Computed values

SrSnS3 [Cmcm] was studied in r2SCAN, where its highest phonon frequency equals 353 cm-1, its highest longitudinal phonon frequency at gamma equals 353 cm-1, its mean phonon frequency equals 182 cm-1, its Debye temperature of the mean phonon frequency equals 349 K, its widest phonon gap equals 0 cm-1 and its zero point energy equals 33.8 meV/atom.